{"compound": "Sr5V3O12F (strontium vanadate fluoride)", "space_group": "#176", "expt.": "refractive index = 1.8576 (at 589 nm, middle principal value)", "method": "r2SCAN", "optical permittivity ε_opt": 3.21, "ionic permittivity": 6.63, "optical index n": 1.79, "birefringence magnitude": 0.012, "electronic zero-frequency reflectivity R(0)": 0.080, "electronic contribution to the polarizability [Å³ per formula unit]": 32.6}
{"compound": "Fe9O10 (iron oxide)", "space_group": "#2", "method": "r2SCAN+U and HSE06", "optical permittivity ε_opt": 5.72, "ionic permittivity": 11.7, "optical index n": 2.39, "birefringence magnitude": 0.308, "electronic zero-frequency reflectivity R(0)": 0.168, "electronic contribution to the polarizability [Å³ per formula unit]": 28.9}
{"compound": "KZrVF7", "space_group": "Pnna", "method": "r2SCAN+U and HSE06", "optical permittivity ε_opt": 2.27, "ionic permittivity": 5.28, "optical index n": 1.51, "birefringence magnitude": 0.021, "electronic zero-frequency reflectivity R(0)": 0.041, "electronic contribution to the polarizability [Å³ per formula unit]": 9.99}
{"compound": "Ge2TeS2", "space_group": "#9", "method": "HSE06", "optical permittivity ε_opt": 6.00, "optical index n": 2.45, "birefringence magnitude": 0.510, "electronic zero-frequency reflectivity R(0)": 0.177, "electronic contribution to the polarizability [Å³ per formula unit]": 24.3}